HfSTe [P63mc] / DFT (LDA) / unit-cell volume (Z = 2): 146.8 Å³
rhombohedral SnZn₃Se₂Te₂ [R3m, rhombohedral] / rVV10 / unit-cell volume (hexagonal axes): 685.1 Å³ / number of atoms in the cell: 24 / volume per atom: 28.55 Å³
orthorhombic Cs₂HgSe₂ [Pbam, orthorhombic] / LAK / unit-cell volume (Z = 2): 424.2 Å³ / volume per atom: 42.42 Å³
cubic Cr₄Co₂B [Fd3̄m, cubic] / DFT-PBE / unit-cell volume: 1204 Å³ / number of atoms in the cell: 112